Compound, Symmetry, System, Theory, Result
Cs3Sr2SnBr9, P-3m1, -, r2SCAN+rVV10, minimum Sn–Br interatomic distance 2.91 Å; minimum Sr–Br interatomic distance 2.95 Å; minimum Cs–Br interatomic distance 4.11 Å
kesterite-type Cu2ZnGeTe4, -, "Ca_{Zn}, 1 of 4 replaced", PET-OMat-S (machine-learned potential), ΔE_sub -1.12 eV